Calculated properties

monoclinic ordered Sn₀.₅Ge₀.₅Se [#11]
functional: r2SCAN+rVV10
E_above_hull: 29 meV per atom
cohesive energy of the solid: 3.56 eV atom⁻¹
crystal density: 5.69 g/cm^3
formation enthalpy with spin-orbit coupling: -0.326 eV atom⁻¹

(0001)-oriented hexagonal Bi₂Si₃O₉ surface [#176], Bi termination above 3 O, from the bulk band edges
functional: r2SCAN
surface ionization potential (IP): 4.78 eV

tetragonal Pt₉TiMg₂ [#123]
functional: r2SCAN
enthalpy of formation: -0.75 eV atom⁻¹

tetragonal Hg₃BeTe₄ [#115]
functional: EV93
remark: doubtful: the gap is so narrow that the bands may be inverted
m_h* (harmonic average over directions): 0.067 m₀

orthorhombic Ga₂In₄Ba [#65]
functional: r2SCAN
wavelength of the dip in reflectivity: 410 nm
reflectance at the dip: 69 %

Mg2Sc2Ag3 [R-3m], on the lattice of Mg2Sc2Pt3
functional: HSE12
computed electronic band gap: 0.00 eV

trigonal Zn₂MgO₃ [#164]
functional: PBEsol
enthalpy of formation: -1.84 eV atom⁻¹

In2Se3-tet on SnS2
functional: HSE06 with r2SCAN's spin-orbit shift
computed band gap E_g of SnS₂: 2.46 eV
computed band gap E_g of In₂Se₃-tet: 1.50 eV

tetragonal AgBF₄Cl [#129]
functional: r2SCAN
maximum sphere-projected spin moment: 0.18 μB

monoclinic Tb₁₄Pb₃Se₂₄ [#5]
functional: r2SCAN+rVV10
frequency of the lowest Γ-point optical mode: 31 cm-1
highest phonon frequency: 209 cm-1

cubic RhFe₄V [#216]
functional: r2SCAN
DOS at the Fermi level: 1.16 per eV per atom

tetragonal BiSnMg₂ [#123]
functional: r2SCAN+rVV10
unscreened Drude plasma frequency ħω_p: 9.36 eV
lowest bare plasma energy over all polarisations: 7.65 eV
lowest plasmon energy ħω_pl: 12.90 eV
Q_LSP (−ε′/ε″) at 633 nm: 2.3
solar-weighted absorptance of an optically thick sample: 20 %

monoclinic GaCsBr₃ [#14]
functional: r2SCAN+rVV10
E_above_hull: 0.0 meV per atom
cohesive energy of the solid: 3.07 eV atom⁻¹
crystal density: 3.98 g/cm^3

CoInTeO6 [P312], at 300 K
functional: r2SCAN+U
median mean free path of heat carriers: 86 nm
median group velocity of heat-carrying phonons: 3.4 km/s
median phonon lifetime (heat-carrying modes): 22 ps

a-Ge₃₀Se₂₀S₅₀ (at.%)
functional: r2SCAN+rVV10
remark: a learned potential made the glass
average Ge Born effective charge Z*: 2.46 e
average S Born effective charge Z*: -1.19 e
average Se Born effective charge Z*: -0.69 e

rhombohedral TaK₃PoSe₃ [#160]
functional: r2SCAN+rVV10
E_above_hull: 26 meV per atom
cohesive energy of the solid: 3.85 eV atom⁻¹
crystal density: 4.55 g/cm^3
formation enthalpy with spin-orbit coupling: -1.123 eV atom⁻¹